formula & space group & method & result \\
\hline
KPdRhF6 & Pmmm & DFT-r2SCAN & volume of the conventional unit cell (9 atoms) 141.0 Å³; volume per atom 15.67 Å³ \\
Ag2AuVS4 & I-42m & MACE-MPA-0 (machine-learned potential) & unit cell volume 362.4 Å³; number of atoms in the cell 16 \\
B2 NiMn & Pm-3m & PET-OMat-S (machine-learned potential) & conventional cell volume 24.71 Å³; number of atoms in the cell 2; volume per atom 12.35 Å³ \\
Zr4S2Se5Te & P3m1 & r2SCAN+D3(BJ) & unit cell volume 305.1 Å³; number of formula units Z 1 \\
Zn2TeSe & P4mm & r2SCAN+rVV10 & volume of the unit cell 99.25 Å³; number of formula units Z 1; volume per atom 24.81 Å³ \\
Li3AlGa2S6 & C2 & PBE+D3(BJ) & volume of the unit cell (24 atoms) 446.3 Å³ \\
Ni4B & R-3m & SevenNet-0 (machine-learned potential) & cell volume V (hexagonal axes, 30 atoms) 308.1 Å³ \\
MgAg4Sn & F-43m & OFR2 & unit cell volume 457.6 Å³; number of formula units Z 4 \\
KAgNpTe3 & Cmcm & r2SCAN+rVV10 & unit cell volume 777.1 Å³; number of atoms in the cell 24 \\
AgTaO3 & R-3c & DFT-HSE06 & unit cell volume (hexagonal axes) 364.8 Å³; number of atoms in the cell 30 \\
RbAuCl4 & C2/c & r2SCAN+rVV10 & unit cell volume (24 atoms) 674.6 Å³ \\
In5Te2SeS2 & R-3m & DFT-r2SCAN & unit cell volume (hexagonal axes) 790.8 Å³; number of formula units Z 3 \\